Computed values

We ran SCAN on C4H12Cl2PtS2 in P21/c (at 1.5 GPa) and found that its computed band gap is 3.02 eV.

When CuMnTe4 in P2/m is calculated with hybrid DFT (HSE06), the computed band gap is 0.00 eV.

When VB$_3$ in No. 166 is calculated with DFT (r2SCAN), the computed band gap is 0.00 eV.

We ran hybrid DFT (HSE06) on NaSb$_3$O$_4$Cl$_2$ in No. 38 and found that its computed band gap is 2.81 eV.

We ran HSEsol on AlCu$_2$Ru in No. 216 and found that its computed band gap is 0.00 eV.

We ran hybrid DFT (HSE06) on NiTeO4 in Imma and found that its computed band gap is 2.82 eV.

We ran r2SCAN+rVV10 on Sb4Se4Br3Cl in Cm and found that its computed band gap is 1.06 eV.

When CoNaK$_2$H$_6$ in No. 225 is calculated with hybrid DFT (HSE06), the computed band gap is 4.04 eV.